DFT results

[HSE06 hybrid DFT] hafnium ruthenium germanide HfRuGe (space group P-6m2): volume of the conventional unit cell (Z = 1) = 49.38 Å³
[rVV10] TiScNO2 (space group I212121): volume of the conventional unit cell (Z = 4) = 222.3 Å³